Q: What does r2SCAN with spin–orbit coupling give for electrons in CdZnTeSe in Cc?
A: The Seebeck coefficient at 600 K and a carrier concentration of 1e+18 cm⁻³ is -300 uV/K and the Seebeck coefficient at 600 K and a carrier concentration of 1e+19 cm⁻³ is -129 uV/K.

Task: estimate the r2SCAN with spin–orbit coupling result for p-type conduction in hexagonal BaO3Ti.
Answer: Seebeck coefficient at 600 K and a carrier concentration of 1e+18 cm⁻³ 738 uV/K, Seebeck coefficient at 600 K and a carrier concentration of 1e+19 cm⁻³ 540 uV/K, Seebeck coefficient at 600 K and a carrier concentration of 1e+20 cm⁻³ 345 uV/K and Seebeck coefficient at 600 K and a carrier concentration of 1e+21 cm⁻³ 177 uV/K